DFT results

Formula & System & Theory & Remark & CTL standard deviation across sites, (+2/+1), relative to E_VBM [eV] & CTL standard deviation across sites, (+1/0), relative to E_VBM [eV] & CTL standard deviation across sites, (0/-1), relative to E_VBM [eV] & CTL standard deviation across sites, (-1/-2), relative to E_VBM [eV] & CTL standard deviation across sites, (+2/0), relative to E_VBM [eV] & CTL standard deviation across sites, (0/-2), relative to E_VBM [eV] \\
\hline
melt-quenched amorphous Al₂₅Si₁₂.₅O₆₂.₅ (at.%) & carbon interstitial & hybrid DFT (HSE06) & this method failed its lab check; a learned potential made the glass; HSE06 spreads holes too much in silica & 0.67 & 0.62 & 0.34 & 0.46 & 0.63 & 0.33 \\